{"formula": "Pb2ZrTiO6", "sg": "Cm", "case": "-4.5% biaxial strain in the (010) plane, other dimensions held", "xc": "HISS", "calculated band gap [eV]": 3.86}
{"formula": "KNa2NpO5", "sg": "Immm, #71", "xc": "r²SCAN", "nearest neighbours (Np–O) [Å]": 1.93, "nearest neighbours (Na–O) [Å]": 2.29, "nearest neighbours (K–O) [Å]": 2.97}
{"formula": "Y2ZnIn", "sg": "P4/mmm, #123", "case": "-2.4% uniaxial strain along [001]", "xc": "r²SCAN", "lowest optical phonon at the zone centre (negative if imaginary) [cm⁻¹]": 104.9}
{"formula": "ordered Mg0.2Zn0.8O", "sg": "I4/mmm, #139", "xc": "r²SCAN", "lattice constant a [Å]": 3.014, "lattice constant c [Å]": 21.32, "density [g/cm³]": 6.273, "mean distance to the nearest neighbour [Å]": 2.120, "shortest distance from O to its first shell of neighbours [Å]": 2.103, "longest distance from O to its first shell of neighbours [Å]": 2.150}
{"formula": "CuMn2(PO4)2", "sg": "P-1, #2", "xc": "r²SCAN+U", "energy above hull [meV/atom]": 0.0, "density [g/cm³]": 3.93}
{"formula": "Sr2FeTiO6", "sg": "Fm-3m, #225", "xc": "r²SCAN", "Neel temperature [K]": 373, "mean field temperature [K]": 502, "Curie Weiss temperature [K]": 320, "magnon bandwidth [meV]": 126, "fastest magnon speed [km/s]": 19}
{"formula": "Ba3WN3", "sg": "P63/m, #176", "xc": "r²SCAN+rVV10", "field gradient Vzz (N) [×10²¹ V/m²]": 4.56, "field gradient's asymmetry (N)": 0.87, "quadrupole coupling size (N) [MHz]": 2.25, "highest NQR line (N) [MHz]": 2.18}
{"formula": "TiAlCl6", "sg": "R-3", "xc": "GGA-PBEsol", "density of states within about 0.4 eV of the Fermi level [states/eV per atom]": 0.445, "spin polarisation near the Fermi level [%]": 94.23, "largest spin moment on one atom [μB]": 0.811}
{"formula": "Ba4PdI4", "sg": "C2/m, #12", "xc": "r²SCAN+rVV10", "elastic constant (C44) [GPa]": 7.7, "elastic constant (C55) [GPa]": 5.5, "elastic constant (C66) [GPa]": 3.9, "elastic constant (C15) [GPa]": -0.9, "elastic constant (C25) [GPa]": -2.6, "elastic constant (C35) [GPa]": 10.4}
{"formula": "SrCrO(AsO4)", "sg": "C2/c", "xc": "r²SCAN+U", "electrons per atom (filled shells, O 2p)": 5.0, "band centre from the valence band top (filled shells, O 2p) [eV]": -4.30}
{"formula": "BiSnTaO6", "sg": "P-31c, #163", "xc": "r²SCAN", "calculated least direct gap with spin-orbit coupling [eV]": 2.32}
{"formula": "ErWC2", "sg": "Pnma, #62", "xc": "r²SCAN", "electrons per atom (filled shells, Er 5d)": 2.1, "electrons per atom (filled shells, W 5d)": 4.6, "electrons per atom (filled shells, C 2p)": 3.2, "band centre from the Fermi level (filled shells, C 2p) [eV]": -3.71}
{"formula": "ScAlCl6", "sg": "C2", "xc": "r²SCAN+rVV10", "field gradient Vzz (Sc) [×10²¹ V/m²]": 0.87, "field gradient's asymmetry (Sc)": 0.24, "quadrupole coupling size (Sc) [MHz]": 4.62, "highest NQR line (Sc) [MHz]": 0.983, "field gradient Vzz (Al) [×10²¹ V/m²]": -0.164, "field gradient's asymmetry (Al)": 0.49}
{"formula": "wurtz-kesterite Li2ZnGeSe4", "xc": "r²SCAN", "bulk over shear modulus": 2.10, "longitudinal sound speed [km/s]": 3.84, "transverse sound speed [km/s]": 2.07, "mean sound speed [km/s]": 2.31, "Debye temperature [K]": 241, "minimum lattice thermal conductivity [W/(m K)]": 0.54}
{"formula": "Sc2LiAgTe4", "sg": "Ima2, #46", "xc": "r²SCAN", "energy of formation [eV per atom]": -1.14}
{"formula": "Ca2ScAlS5", "sg": "Cmc21", "case": "at 300 K", "xc": "r²SCAN", "median free path (heat carriers) [nm]": 7.0, "median speed (heat carriers) [km/s]": 2.4, "median lifetime (heat carriers) [ps]": 3.0}
{"formula": "tetragonal CrO2 (100)/cubic LaMg (100) interface", "xc": "r²SCAN+rVV10", "work of separation [J/m²]": 5.23, "shortest distance across [Å]": 2.08, "contact potential [eV]": 3.94}
{"formula": "In0.5Sc1.5O3", "sg": "Ia-3", "case": "random alloy", "xc": "r²SCAN", "mixing energy [meV/atom]": 19.5, "interaction parameter [eV per shared site]": 0.259, "density [g/cm³]": 4.70, "volume above Vegard's law [%]": 0.2}
{"formula": "Li4AgU3S8", "sg": "R-3m", "xc": "r²SCAN", "magnetisation [T]": 0.25, "spin polarisation at Fermi level [%]": 100}
{"formula": "anatase titanium dioxide", "case": "+1.5% shear strain between [001] and [100]", "xc": "r²SCAN", "remark": "doubtful: the differences between the cells may be largely numerical noise or rounding", "lowest optical phonon at the zone centre (negative if imaginary) [cm⁻¹]": 138.2}
{"formula": "Bi3SbS6", "sg": "Pc", "xc": "r²SCAN+rVV10", "net moment [μB per atom]": 0.00}
{"formula": "yttrium oxyfluoride", "sg": "P21/c, #14", "xc": "r²SCAN+U ΔSCF, scaled to measurement", "estimated energy of Ce³⁺'s lowest 4f-5d absorption [eV]": 3.53}
{"formula": "nickel carbodiimide", "sg": "P63/mmc, #194", "xc": "r²SCAN", "mean Bader basin volume (Ni) [Å³]": 8.9, "mean Bader basin volume (C) [Å³]": 5.8, "mean Bader basin volume (N) [Å³]": 12.2}
{"formula": "Sr3RuO5", "sg": "Immm, #71", "xc": "r²SCAN", "energy of formation [eV per atom]": -2.45}